SnWO$_{4}$ (tin(II) tungstate) in P2/c, No. 13
functional: r²SCAN+U
conventional cell volume (Z = 2): 187.9 Å³
volume per atom: 15.66 Å³

Ca$_{2}$BiF in P4/nmm, No. 129
functional: r2SCAN
volume of the unit cell (Z = 2): 193.8 Å³
volume per atom: 24.23 Å³

Fe$_{3}$Pt$_{2}$PdNi$_{6}$ in Pmm2, No. 25
functional: SevenNet-0 (machine-learned potential)
cell volume V (Z = 1): 147.1 Å³
volume per atom: 12.26 Å³

NiGe in Pmmn
functional: optB88-vdW
cell volume (Z = 2): 53.93 Å³
volume per atom: 13.48 Å³